Computed values

| compound | symmetry | functional | bulk modulus [GPa] |
|---|---|---|---|
| UNi2P2O10 | P-1 | DFT (r2SCAN) | 104 |
| Ni3Mo2O8(SeO3) | P-1 | r2SCAN+U | 124 |
| SrNiSn2Ge | I4mm | DFT (r2SCAN) | 70 |
| Co3Si | P63/mmc | DFT (r2SCAN) | 217 |